With DFT (r2SCAN), we obtain for In1 Pd2 Sb1 Ti2 (No. 122) an elastic stiffness C11 of 180 GPa, an elastic stiffness C12 of 102 GPa, an elastic stiffness C13 of 102 GPa, an elastic stiffness C33 of 176 GPa, an elastic stiffness C44 of 58.5 GPa and an elastic stiffness C66 of 58.4 GPa.
Calculations on SiBCNH3Cl5 (P21/m) with r2SCAN+rVV10 (remark: elastically unstable) yield an elastic stiffness C11 of 20.0 GPa, an elastic stiffness C12 of 1.6 GPa, an elastic stiffness C13 of 8.7 GPa, an elastic stiffness C22 of 23.4 GPa, an elastic stiffness C23 of 4.2 GPa and an elastic stiffness C33 of 22.1 GPa.
Calculations on MgAs2S4 (C2/m) with r2SCAN+rVV10 yield an elastic stiffness C46 of -4.1 GPa.
With DFT (r2SCAN), we obtain for Ba2 N15 Rb1 (No. 13) an elastic stiffness C46 of 2.2 GPa.
With r2SCAN+rVV10, we obtain for La1 Sb3 Te6 (No. 11) an elastic stiffness C46 of 4.3 GPa.
Calculations on Na2Ni(C5O5)2·6H2O (No. 2) with r2SCAN+U+rVV10 yield an elastic stiffness C24 of 22.7 GPa, an elastic stiffness C25 of 0.3 GPa, an elastic stiffness C26 of 8.6 GPa, an elastic stiffness C34 of 1.8 GPa, an elastic stiffness C35 of -6.2 GPa and an elastic stiffness C36 of 4.8 GPa.
Calculations on Zr2Ta2C3 (C2/m) with DFT (r2SCAN) yield an elastic stiffness C11 of 372 GPa, an elastic stiffness C12 of 124 GPa, an elastic stiffness C13 of 149 GPa, an elastic stiffness C22 of 429 GPa, an elastic stiffness C23 of 99.6 GPa and an elastic stiffness C33 of 447 GPa.
With r2SCAN+rVV10, we obtain for C13H14N2O3S (P-1) an elastic stiffness C24 of -1.8 GPa, an elastic stiffness C25 of -1.8 GPa, an elastic stiffness C26 of -0.4 GPa, an elastic stiffness C34 of 3.3 GPa, an elastic stiffness C35 of -4.4 GPa and an elastic stiffness C36 of -0.5 GPa.
With r2SCAN+U and HSE06, we obtain for Ba3Fe2TiO9 (P63mc) an elastic stiffness C11 of 247 GPa, an elastic stiffness C12 of 88.9 GPa, an elastic stiffness C13 of 66.8 GPa, an elastic stiffness C33 of 264 GPa and an elastic stiffness C44 of 59.5 GPa.
Calculations on Pd1 Pt2 Y1 (No. 123) with DFT (r2SCAN) yield an elastic stiffness C11 of 227 GPa, an elastic stiffness C12 of 143 GPa, an elastic stiffness C13 of 137 GPa, an elastic stiffness C33 of 231 GPa, an elastic stiffness C44 of 84.5 GPa and an elastic stiffness C66 of 91.2 GPa.
With DFT (r2SCAN), we obtain for C1 Cr2 Mo1 (No. 63) an elastic stiffness C44 of 146 GPa, an elastic stiffness C55 of 211 GPa and an elastic stiffness C66 of 200 GPa.
With r2SCAN+rVV10, we obtain for C3H4AgN3 (No. 33) an elastic stiffness C44 of 5.8 GPa, an elastic stiffness C55 of 5.6 GPa and an elastic stiffness C66 of 9.6 GPa.
With r2SCAN+rVV10, we obtain for As1 P1 Sb2 Sr6 (No. 14) an elastic stiffness C46 of -0.4 GPa.
With DFT (r2SCAN), we obtain for Al7 Co2 Fe2 (No. 12) an elastic stiffness C44 of 98.3 GPa, an elastic stiffness C55 of 105 GPa, an elastic stiffness C66 of 112 GPa, an elastic stiffness C15 of -5.5 GPa, an elastic stiffness C25 of 8.7 GPa and an elastic stiffness C35 of -8.7 GPa.
With DFT (r2SCAN), we obtain for Cr1 O8 S1 Ti1 (No. 1) an elastic stiffness C11 of 57.6 GPa, an elastic stiffness C12 of 18.2 GPa, an elastic stiffness C13 of 28.3 GPa, an elastic stiffness C22 of 51.6 GPa, an elastic stiffness C23 of 28.0 GPa and an elastic stiffness C33 of 49.5 GPa.
With DFT (r2SCAN), we obtain for Au1 Gd3 O6 (No. 2) an elastic stiffness C11 of 227 GPa, an elastic stiffness C12 of 105 GPa, an elastic stiffness C13 of 117 GPa, an elastic stiffness C22 of 315 GPa, an elastic stiffness C23 of 90.2 GPa and an elastic stiffness C33 of 186 GPa.
Calculations on La2 O6 Te1 (No. 19) with DFT (r2SCAN) yield an elastic stiffness C44 of 40.2 GPa, an elastic stiffness C55 of 51.0 GPa and an elastic stiffness C66 of 60.6 GPa.
Calculations on In1 Nb1 O8 Te2 (No. 29) with DFT (r2SCAN) yield an elastic stiffness C11 of 144 GPa, an elastic stiffness C12 of 33.3 GPa, an elastic stiffness C13 of 60.6 GPa, an elastic stiffness C22 of 121 GPa, an elastic stiffness C23 of 32.0 GPa and an elastic stiffness C33 of 200 GPa.
With DFT (r2SCAN), we obtain for La1 Sc3 Y1 (No. 12) an elastic stiffness C44 of 21.3 GPa, an elastic stiffness C55 of 12.4 GPa, an elastic stiffness C66 of 18.8 GPa, an elastic stiffness C15 of 8.4 GPa, an elastic stiffness C25 of -13.7 GPa and an elastic stiffness C35 of 8.8 GPa.
With DFT (r2SCAN), we obtain for Fe2 Pt3 Rh1 (No. 65) an elastic stiffness C11 of 307 GPa, an elastic stiffness C12 of 183 GPa, an elastic stiffness C13 of 187 GPa, an elastic stiffness C22 of 305 GPa, an elastic stiffness C23 of 189 GPa and an elastic stiffness C33 of 324 GPa.
Calculations on Bi6MgO4(PO4)4 (P-1) with DFT (r2SCAN) yield an elastic stiffness C44 of 58.6 GPa, an elastic stiffness C55 of 42.6 GPa, an elastic stiffness C66 of 23.8 GPa, an elastic stiffness C14 of 2.3 GPa, an elastic stiffness C15 of -10.2 GPa and an elastic stiffness C16 of -0.1 GPa.
Calculations on ullmannite-type BiIrTe with DFT (r2SCAN) yield an elastic stiffness C11 of 242 GPa, an elastic stiffness C12 of 59.4 GPa and an elastic stiffness C44 of 65.1 GPa.
Calculations on Nb3 Te2 (No. 139) with r2SCAN+rVV10 yield an elastic stiffness C11 of 207 GPa, an elastic stiffness C12 of 69.2 GPa, an elastic stiffness C13 of 23.5 GPa, an elastic stiffness C33 of 60.3 GPa, an elastic stiffness C44 of 11.0 GPa and an elastic stiffness C66 of 78.7 GPa.
Calculations on Ni1 Rh4 W3 (No. 139) with DFT (r2SCAN) yield an elastic stiffness C11 of 415 GPa, an elastic stiffness C12 of 256 GPa, an elastic stiffness C13 of 234 GPa, an elastic stiffness C33 of 449 GPa, an elastic stiffness C44 of 173 GPa and an elastic stiffness C66 of 220 GPa.
With DFT (r2SCAN), we obtain for Ni5 Sb1 Zr1 (No. 123) an elastic stiffness C11 of 191 GPa, an elastic stiffness C12 of 140 GPa, an elastic stiffness C13 of 132 GPa, an elastic stiffness C33 of 217 GPa, an elastic stiffness C44 of 48.3 GPa and an elastic stiffness C66 of 79.4 GPa.
With r2SCAN+rVV10 and r2SCAN, we obtain for Hg1 P2 (No. 160) an elastic stiffness C11 of 121 GPa, an elastic stiffness C12 of 22.8 GPa, an elastic stiffness C13 of 9.5 GPa, an elastic stiffness C33 of 35.2 GPa, an elastic stiffness C44 of 3.9 GPa and an elastic stiffness C14 of 0.4 GPa.
Calculations on Zr8Sn4CN3 (P-3m1) with DFT (r2SCAN) yield an elastic stiffness C11 of 234 GPa, an elastic stiffness C12 of 86.0 GPa, an elastic stiffness C13 of 105 GPa, an elastic stiffness C33 of 256 GPa, an elastic stiffness C44 of 93.8 GPa and an elastic stiffness C14 of 0.4 GPa.
With r2SCAN+U, we obtain for Cu1 Mn2 O24 P6 V3 (No. 1) an elastic stiffness C24 of 16.5 GPa, an elastic stiffness C25 of 7.0 GPa, an elastic stiffness C26 of 12.8 GPa, an elastic stiffness C34 of 0.6 GPa, an elastic stiffness C35 of -15.5 GPa and an elastic stiffness C36 of -3.1 GPa.
Calculations on Pt2 Sc1 Si1 (No. 63) with DFT (r2SCAN) yield an elastic stiffness C44 of 63.2 GPa, an elastic stiffness C55 of 91.5 GPa and an elastic stiffness C66 of 96.7 GPa.
With DFT (r2SCAN), we obtain for LaRu2GeC (Cmcm) an elastic stiffness C44 of 43.8 GPa, an elastic stiffness C55 of 94.9 GPa and an elastic stiffness C66 of 67.7 GPa.
Calculations on Ga2 Pt9 Zn1 (No. 123) with DFT (r2SCAN) yield an elastic stiffness C11 of 317 GPa, an elastic stiffness C12 of 202 GPa, an elastic stiffness C13 of 200 GPa, an elastic stiffness C33 of 316 GPa, an elastic stiffness C44 of 100 GPa and an elastic stiffness C66 of 103 GPa.
Calculations on MgSiO3 (Pbcn) with DFT (r2SCAN) yield an elastic stiffness C11 of 242 GPa, an elastic stiffness C12 of 79.7 GPa, an elastic stiffness C13 of 59.7 GPa, an elastic stiffness C22 of 162 GPa, an elastic stiffness C23 of 68.9 GPa and an elastic stiffness C33 of 241 GPa.